Simulation summary

Calculations on conduction-band electrons in MoO3 (molybdenum trioxide) in Pc, No. 7 with r²SCAN+SOC yield a Seebeck coefficient α for a doping density of 1e+18/cm³ at 600 K of -632 μV/K, a Seebeck coefficient α for a doping density of 1e+19/cm³ at 600 K of -434 μV/K, a Seebeck coefficient α for a doping density of 1e+20/cm³ at 600 K of -236 μV/K and a Seebeck coefficient α for a doping density of 1e+21/cm³ at 600 K of -56 μV/K.
Calculations on electrons in CaRh2Si2 in I4/mmm with r²SCAN+SOC (remark: The undoped crystal's own electrons and holes change the coefficient by 10 μV/K or more up to 10²¹ per cm³ at 300 K, up to 10²¹ at 600 K and up to 10²¹ at 900 K, and the second set's often at heavier doping and lower temperature too. Those values, of which some even have their sign reversed, hang on the overlap, and on giving electrons and holes the same relaxation time. HSE06 gives these bands no gap) yield a Seebeck coefficient α for a doping density of 1e+18/cm³ at 600 K of 0 μV/K, a Seebeck coefficient α for a doping density of 1e+19/cm³ at 600 K of 0 μV/K, a Seebeck coefficient α for a doping density of 1e+20/cm³ at 600 K of 0 μV/K and a Seebeck coefficient α for a doping density of 1e+21/cm³ at 600 K of 0 μV/K.
With HSE06+SOC, we obtain for p-type transport in LaScGeO5 in C2/c, No. 15 a Seebeck coefficient α for a doping density of 1e+18/cm³ at 600 K of 814 μV/K, a Seebeck coefficient α for a doping density of 1e+19/cm³ at 600 K of 616 μV/K, a Seebeck coefficient α for a doping density of 1e+20/cm³ at 600 K of 419 μV/K and a Seebeck coefficient α for a doping density of 1e+21/cm³ at 600 K of 235 μV/K.
With HSE06+SOC, we obtain for conduction-band electrons in Rb2CO3 (rubidium carbonate) in P21/c, No. 14 a Seebeck coefficient α for a doping density of 1e+18/cm³ at 600 K of -509 μV/K, a Seebeck coefficient α for a doping density of 1e+19/cm³ at 600 K of -313 μV/K and a Seebeck coefficient α for a doping density of 1e+20/cm³ at 600 K of -136 μV/K.
With r²SCAN+SOC, we obtain for p-type transport in FePS in P21/c, No. 14 (remark: The undoped crystal's own electrons and holes change the coefficient by 10 μV/K or more up to 10¹⁹ per cm³ at 600 K and up to 10²⁰ at 900 K, and the second set's often at heavier doping and lower temperature too. Those values, of which some even have their sign reversed, hang on the gap, and on giving electrons and holes the same relaxation time. r2SCAN usually makes a gap too narrow) a Seebeck coefficient α for a doping density of 1e+18/cm³ at 600 K of 310 μV/K, a Seebeck coefficient α for a doping density of 1e+19/cm³ at 600 K of 594 μV/K, a Seebeck coefficient α for a doping density of 1e+20/cm³ at 600 K of 411 μV/K and a Seebeck coefficient α for a doping density of 1e+21/cm³ at 600 K of 217 μV/K.
Calculations on conduction-band electrons in rocksalt strontium selenide in Fm-3m, No. 225 with HSE06+SOC yield a Seebeck coefficient α for a doping density of 1e+18/cm³ at 600 K of -576 μV/K, a Seebeck coefficient α for a doping density of 1e+19/cm³ at 600 K of -379 μV/K, a Seebeck coefficient α for a doping density of 1e+20/cm³ at 600 K of -191 μV/K and a Seebeck coefficient α for a doping density of 1e+21/cm³ at 600 K of -57 μV/K.
Calculations on holes in BaB2O4 in R3c with r²SCAN+SOC (remark: The holes are so heavy that they may hop rather than move in bands, which the calculation assumes) yield a Seebeck coefficient α for a doping density of 1e+18/cm³ at 600 K of 761 μV/K, a Seebeck coefficient α for a doping density of 1e+19/cm³ at 600 K of 563 μV/K, a Seebeck coefficient α for a doping density of 1e+20/cm³ at 600 K of 364 μV/K and a Seebeck coefficient α for a doping density of 1e+21/cm³ at 600 K of 159 μV/K.
Calculations on holes in Na3AgO2 in Ibam with HSE06+SOC yield a Seebeck coefficient α for a doping density of 1e+18/cm³ at 600 K of 616 μV/K, a Seebeck coefficient α for a doping density of 1e+19/cm³ at 600 K of 418 μV/K, a Seebeck coefficient α for a doping density of 1e+20/cm³ at 600 K of 232 μV/K and a Seebeck coefficient α for a doping density of 1e+21/cm³ at 600 K of 95 μV/K.